MgHfS3O12 (R3c, rhombohedral)
functional: r²SCAN
remark: has imaginary modes
most imaginary phonon frequency: -34 cm⁻¹
highest lattice vibrational frequency: 1381 cm⁻¹

barium samarium titanium oxide (BaSm2Ti3O10) (Cmcm, orthorhombic)
functional: r²SCAN
remark: has imaginary modes
most imaginary phonon frequency: -131 cm⁻¹
highest lattice vibrational frequency: 878 cm⁻¹
maximum longitudinal phonon frequency at the Gamma point: 878 cm⁻¹

barium strontium hafnium oxide (BaSr2Hf2O7) (I4/mmm, tetragonal)
functional: r²SCAN
remark: has imaginary modes
most imaginary phonon frequency: -99 cm⁻¹
highest lattice vibrational frequency: 829 cm⁻¹
maximum longitudinal phonon frequency at the Gamma point: 704 cm⁻¹

calcium aluminum oxide (CaAl4O7) (Pmn21, orthorhombic)
functional: r²SCAN
remark: has imaginary modes
most imaginary phonon frequency: -55 cm⁻¹
highest lattice vibrational frequency: 979 cm⁻¹
maximum longitudinal phonon frequency at the Gamma point: 979 cm⁻¹

Hf6Rh7Ga16 (Fm-3m)
functional: r²SCAN
remark: has imaginary modes
most imaginary phonon frequency: -40 cm⁻¹
highest lattice vibrational frequency: 264 cm⁻¹

CsFePO4·6H2O (Imm2, orthorhombic)
functional: r²SCAN+U
remark: has imaginary modes
most imaginary phonon frequency: -83 cm⁻¹
highest lattice vibrational frequency: 3392 cm⁻¹
maximum longitudinal phonon frequency at the Gamma point: 3339 cm⁻¹

BaPd2F11 (I4/mcm)
functional: r²SCAN
remark: has imaginary modes
most imaginary phonon frequency: -57 cm⁻¹